Calculated properties

Ba3Bi6MgSe13 (P21/m)
functional: r2SCAN+rVV10
nearest neighbours (Bi–Se): 2.70 Å
nearest neighbours (Mg–Se): 2.80 Å
nearest neighbours (Ba–Se): 3.28 Å

CaCe2S2F4 (I4/mmm)
functional: r2SCAN meta-GGA
nearest neighbours (Ca–F): 2.38 Å
nearest neighbours (Ce–F): 2.56 Å
nearest neighbours (Ce–S): 2.92 Å

VAuGa2 (P4/mmm)
functional: r2SCAN meta-GGA
nearest neighbours (Au–Ga): 2.76 Å
nearest neighbours (V–Ga): 2.76 Å

Cu3SbTe4 (Pmn21)
functional: r2SCAN+rVV10
nearest neighbours (Cu–Te): 2.53 Å
nearest neighbours (Sb–Te): 2.82 Å

MnMoO4 (I-4)
functional: r2SCAN+U+rVV10
nearest neighbours (Mo–O): 1.76 Å
nearest neighbours (Mn–O): 2.00 Å

C12H13N3O5 (P-1)
functional: r2SCAN+rVV10
nearest neighbours (H–O): 1.02 Å
nearest neighbours (H–N): 1.04 Å
nearest neighbours (C–H): 1.08 Å
nearest neighbours (C–O): 1.23 Å
nearest neighbours (O–N): 1.23 Å
nearest neighbours (C–N): 1.34 Å

Y2PtAu (Fm-3m)
functional: r2SCAN meta-GGA
nearest neighbours (Y–Au): 3.06 Å
nearest neighbours (Y–Pt): 3.06 Å

VSe2 (P63/mmc)
functional: r2SCAN+rVV10
nearest neighbours (V–Se): 2.49 Å

Hf8C3P2N3 (P-3m1)
functional: r2SCAN meta-GGA
nearest neighbours (Hf–C): 2.25 Å
nearest neighbours (Hf–N): 2.26 Å
nearest neighbours (Hf–P): 2.59 Å

BaAuPuTe3 (Cmcm)
functional: r2SCAN+rVV10
nearest neighbours (Au–Te): 2.76 Å
nearest neighbours (Pu–Te): 3.11 Å
nearest neighbours (Ba–Te): 3.48 Å

Li4TiSnO6 (C2)
functional: r2SCAN meta-GGA
nearest neighbours (Ti–O): 1.95 Å
nearest neighbours (Sn–O): 2.06 Å
nearest neighbours (Li–O): 2.07 Å

Ba2Zr6O13 (C2/m)
functional: r2SCAN meta-GGA
nearest neighbours (Zr–O): 1.95 Å
nearest neighbours (Ba–O): 2.82 Å

AcP2O6Cl (C2/c)
functional: r2SCAN meta-GGA
nearest neighbours (P–O): 1.48 Å
nearest neighbours (Ac–O): 2.51 Å
nearest neighbours (Ac–Cl): 2.87 Å

Ta2Ru5ZnB2 (P4/mbm)
functional: r2SCAN meta-GGA
nearest neighbours (Ru–B): 2.16 Å
nearest neighbours (Ru–Zn): 2.57 Å
nearest neighbours (Ta–B): 2.57 Å

Cs3YAc2Se6 (C2/m)
functional: r2SCAN+rVV10
nearest neighbours (Y–Se): 2.92 Å
nearest neighbours (Ac–Se): 3.11 Å
nearest neighbours (Cs–Se): 3.58 Å

Cs3IrBr7 (P4/mbm)
functional: r2SCAN+rVV10
nearest neighbours (Ir–Br): 2.46 Å
nearest neighbours (Cs–Br): 3.56 Å

Ba2BiZnS5 (Cmc21)
functional: r2SCAN+rVV10
nearest neighbours (Zn–S): 2.28 Å
nearest neighbours (Bi–S): 2.61 Å
nearest neighbours (Ba–S): 3.06 Å

C21H19P (P1)
functional: r2SCAN+rVV10
nearest neighbours (C–H): 1.08 Å
nearest neighbours (C–C): 1.35 Å
nearest neighbours (C–P): 1.81 Å

SmCo2B2 (I4/mmm)
functional: r2SCAN meta-GGA
nearest neighbours (Co–B): 1.98 Å
nearest neighbours (Sm–B): 2.96 Å

K2PmTbO4 (P2/m)
functional: r2SCAN meta-GGA
nearest neighbours (Tb–O): 2.32 Å
nearest neighbours (Pm–O): 2.38 Å
nearest neighbours (K–O): 2.79 Å

GdAg2InO4 (P-3m1)
functional: r2SCAN meta-GGA
nearest neighbours (Ag–O): 2.06 Å
nearest neighbours (In–O): 2.22 Å
nearest neighbours (Gd–O): 2.28 Å

MgZr (P-3m1)
functional: r2SCAN meta-GGA
nearest neighbours (Zr–Zr): 3.10 Å
nearest neighbours (Mg–Mg): 3.20 Å

zircon-type EuVO4
functional: r2SCAN meta-GGA
nearest neighbours (V–O): 1.71 Å
nearest neighbours (Eu–O): 2.36 Å

Y6Te5S (C2/m)
functional: r2SCAN+rVV10
nearest neighbours (Y–S): 2.66 Å
nearest neighbours (Y–Te): 3.04 Å